r²SCAN gives Fe8 Ga2 Sn1 (C2/m, #12) a max. atomic moment of 2.79 Bohr magnetons, a μ0M of 1.69 T, an abs((N_↑ − N_↓)/(N_↑ + N_↓)) at EF of 28 % and a ferromagnetic stabilization energy relative to the lowest competing magnetic order of 59 meV per magnetic atom.
r²SCAN gives a (11-20) film of Ba1 Ge2 Y1 Zn2 (around 8 Å in thickness, indices relative to the ordered structure's axes, outermost Zn exchanged for Hg) a work function Φ of 3.91 eV.
r²SCAN gives ordered V2Ga0.5Al0.5 (P4/mmm, #123) an ωp of 3.16 eV, a Fermi-surface rms average of vF of 2.25 ×10⁵ m/s, a figure of merit ρ0λ of 11.5 ×10⁻¹⁶ Ω m², a lowest Drude plasma frequency of 1.13 eV, a ħω_p (max) of 3.79 eV and a ρ × λ (best axis) of 8.06 ×10⁻¹⁶ Ω m².
r2SCAN+rVV10 predicts that the Zr5Al3C(10-10) (P63/mcm)/SrBi2Ta2O9(100) (Cmc21) interface, coincidence cell 2 has a minimum interfacial distance of 1.76 angstrom and an interface dipole of -1.20 eV.
r²SCAN gives Ag1 Cu1 Hg1 S4 Si1 (I-4, #82) an EFG Vzz (Cu) of -1.97 ×10²¹ V/m², an EFG asymmetry parameter η at the Cu site of 0.00, a size of the Cu NMR quadrupolar coupling CQ of 10.5 MHz and a highest Cu NQR frequency of 5.23 MHz.
HSE gives interstitial F in amorphous SiO2 (mean over sites, Fermi level at the valence band's top, against F2 molecules) (remark: this method failed its lab check; a learned potential made the glass; HSE06 spreads holes too much in silica) a formation energy of the -1 charge state of 2.35 eV.
r²SCAN gives a (310)-oriented O12 Sr3 Ta4 surface (Im-3m, #229) a surface energy γ of 1.27 J/m².
r2SCAN+U predicts that Cr2 Li5 Mn3 O10 (P-1, #2) has a formation energy per atom of -2.23 eV per atom.
r²SCAN gives Mg2 Pd3 Zn1 (Cmmm, #65) a resistivity × MFP, worst axis of 15.8 ×10⁻¹⁶ Ω m².
HSE gives C10H12O4N2 (P-1) a calculated direct gap Eg^dir of 5.22 eV and a calculated band gap including spin-orbit coupling of 5.21 eV.
r²SCAN gives Ga1 Pt9 V2 (P4/mmm, #123) a resistivity × MFP, worst axis of 28.7 ×10⁻¹⁶ Ω m².
r²SCAN gives Cu1 F5 Mg1 (C2/c, #15) an average volume per atom of 11.6 Å³ per atom.
r2SCAN+rVV10 predicts that amorphous SnO2-In2O3-ZnO (26.2 mol% ZnO and 19 mol% In2O3, balance SnO2) (remark: a learned potential made the glass) has a density of 6.483 g cm⁻³, a modulus of elasticity of 109.027 GPa, an average cation coordination of 5.451, an avg. bond length of 2.083 angstrom and a per-atom formation energy of -1.726 eV per atom.
r²SCAN gives F4 Fr1 I1 (I4/mcm, #140) a hull distance of 0.0 meV/atom, a density of 4.67 g cm⁻³ and a heat of formation with spin-orbit effects included of -2.020 eV per atom.
r²SCAN predicts that Al11 Ca1 Ru1 (C2/m, #12) has a formation energy per atom of -0.25 eV per atom.
PBEsol, of the electrons alone, at long wavelengths gives B1 F1 Mg2 O3 (Pnma, #62) an index of refraction of 1.641 and a birefringence Δn of 0.069.
RPA+ on r2SCAN's orbitals gives Br migration by the interstitial mechanism in In2O3 (bixbyite, charge +1) (remark: this method missed its lab check) an activation energy for 3D migration of 1.19 eV.
r²SCAN gives BaSr4Au2O8 (I4/mmm) an O c-axis RMS displacement at 298 K of 0.098 angstrom and a √⟨u_⊥c²⟩ of O at 298 K of 0.094 angstrom.
r2SCAN+rVV10 shifted to the HSE06 gap gives Cs2 Cu1 I8 (P-1, #2) a zero-frequency electronic refractive index of 2.75, a high-frequency dielectric constant of 7.56, a long-wavelength refractive-index anisotropy of 1.693, a Δn(589 nm) of 3.332 and a direct optical absorption onset E_onset at 1 μm⁻¹ of 1.27 eV.
r2SCAN+rVV10 and r2SCAN predicts that Be1 Te2 Zn1 (R3m, #160) has a dimensionless Fröhlich coupling strength for electrons of 0.359, a polaron binding energy E_pol (electron) of 13 meV, a polaron-renormalized electron effective mass of 0.34 m₀, a hole Fröhlich coupling constant of 0.387, a hole-polaron binding energy Eb of 14 meV and a polaron mass for holes of 0.43 m₀.
r2SCAN shifted to the HSE06 gap gives Rb3PaF8 (I4/mmm) a zero-frequency electronic refractive index of 1.48, a high-frequency dielectric constant of 2.18, a real refractive index (589 nm) of 1.49, a long-wavelength refractive-index anisotropy of 0.001, a Δn(589 nm) of 0.001 and an Abbe number of 66.
r2SCAN+rVV10 predicts that Cl1 O3 Tl1 U1 (P21/m, #11) has a dNN(U–O) of 1.82 angstrom, a dNN(Tl–O) of 2.81 angstrom and a dNN(O–Cl) of 2.94 angstrom.
r²SCAN gives triiron aluminide (Fe3Al) (Pm-3n, #223) a DOS(EF) of 0.50 per eV per atom.
HSE gives In2 Mg1 S2 Se2 (R-3m, #166) a calculated direct gap Eg^dir of 2.13 eV and a calculated band gap including spin-orbit coupling of 2.09 eV.
SG4 predicts that Bi3Sb2Se (Immm) has an average volume per atom of 29.6 Å³ per atom.
r²SCAN predicts that BaAgAu4Sn2 (R-3m) (remark: metallic, and in good metals electrons carry most of the heat) has a B/G ratio of 4.12, a longitudinal sound velocity of 2.76 km/s, a shear wave velocity of 1.18 km/s, a Debye sound velocity vD of 1.34 km/s, a Debye temperature TD of 138 K and a glass limit of κ_lat of 0.35 W/m-K.
r²SCAN gives Ca3Pd4As4 (Pmmm) a resistivity × MFP, worst axis of 34.9 ×10⁻¹⁶ Ω m².
r²SCAN predicts that wurtzite gallium(III) phosphide has a Δa/a (%) per 1% ΔV/V of 0.34 and a percent c-axis strain at 1% volumetric strain of 0.32.
r²SCAN gives Cr1 Ni1 Pt1 V1 (Pmmm, #47) a DOS(EF) of 0.74 per eV per atom.
r²SCAN predicts that AgAl3As2Se2 (P-4m2) (at 600 K) has a frequency below which phonons contribute 50% of κL in 100 nm grains of 90 cm^-1 and a frequency below which phonons contribute 90% of κL in 100 nm grains of 355 cm^-1.
r2SCAN+rVV10 gives MgSnTe2 (R-3m) a Fermi-level DOS including spin-orbit effects of 0.03 per eV per atom.
r²SCAN predicts that SrCu5P3 (Cmcm) has a dNN(Cu–P) of 2.29 angstrom and a dNN(Sr–P) of 3.11 angstrom.